According to PBEsol, MoCu5 (P4/mmm) has a unit cell volume (Z = 1) of 72.11 Å³.